## D019 Ni₃Sn, +1.6% biaxial strain in the (10-10) plane, other dimensions held
DFT (r2SCAN) results
lowest optical phonon at the zone centre (negative if imaginary): 98.54 cm⁻¹

## pyrochlore La₂Zr₂O₇(110)/monoclinic As₂Se₃(010)
r²SCAN+rVV10 results
work of separation: 0.32 J/m²
shortest distance across: 2.64 Å
interface dipole: -0.15 eV

## intermetallic NbTi₄Mo₅ (space group P4/mmm)
DFT (r2SCAN) results
density of states within about 0.2 eV of the Fermi level: 1.429 states/eV per atom

## europium magnesium antimonide EuMg₅Sb₄ (space group P3̄m1)
r²SCAN+rVV10 results
states at the Fermi level: 0.075 per eV per atom

## calcium manganese arsenide CaMnAs₂ (space group P4/nmm)
DFT (r2SCAN) results
log moment slope with log volume: 0.37
hydrostatic bulk modulus: 54.4 GPa

## LaCuGe2Si (space group I4mm)
MACE-MPA-0 (machine-learned potential) results
shear modulus (Hill average): 25.28 GPa
Young's modulus (Hill average): 68.59 GPa
elastic constant C11: 97.64 GPa
elastic constant C12: 74.23 GPa
elastic constant C13: 66.09 GPa
elastic constant C33: 108.7 GPa

## intermetallic ZrVW (space group Imma)
DFT (r2SCAN) results
field gradient Vzz (Zr): -2.07 ×10²¹ V/m²
field gradient's asymmetry (Zr): 0.97
quadrupole coupling size (Zr): 8.81 MHz
highest NQR line (Zr): 2.34 MHz
field gradient Vzz (V): -2.31 ×10²¹ V/m²
field gradient's asymmetry (V): 0.10

## hexagonal WSi₂, antimony substitutional on silicon (Sb_Si), in the growth that favours it most
r²SCAN with HSE06 band edges results
remark: further charges may be stable
formation energy with Fermi level in mid gap: 3.34 eV

## Ni2MnTaO6 (space group R3)
DFT-PBEsol results
net magnetic moment: 0.40 μB/atom

## cesium scandium fluoride CsSc₂F₇ (space group Cmmm)
hybrid DFT (HSE06) results
calculated band gap: 7.93 eV

## lanthanum zinc nitride La₂Zn₂N₃ (space group C2/m)
DFT (r2SCAN) results
remark: metallic, and in good metals electrons carry most of the heat
bulk over shear modulus: 1.64
longitudinal sound speed: 5.76 km/s
transverse sound speed: 3.34 km/s
mean sound speed: 3.71 km/s
Debye temperature: 445 K
minimum lattice thermal conductivity: 1.1 W/(m K)

## rubidium silver vanadium sulfide Rb₂AgVS₄ (space group Fddd)
r²SCAN+rVV10 results
bulk modulus: 22 GPa

## Mg2ZrZn4 (space group Immm)
DFT (r2SCAN) results
volume: 17.4 Å³/atom

## cupromolybdite (Cu₃Mo₂O₉)
DFT (r2SCAN) results
elastic constant (C11): 64.7 GPa
elastic constant (C12): 44.4 GPa
elastic constant (C13): 23.9 GPa
elastic constant (C22): 207 GPa
elastic constant (C23): 47.8 GPa
elastic constant (C33): 80.3 GPa

## Tl2Mn3S6 (space group C2/m)
DFT (r2SCAN) results
resistivity times mean free path along worst axis: 46.2 ×10⁻¹⁶ Ω m²
spin polarisation of current: 100 %

## CdZnSi₂As₄ (space group I4̄), -1% biaxial strain in the (100) plane
DFT-PBEsol results
lowest optical phonon at the zone centre (negative if imaginary): 54.70 cm⁻¹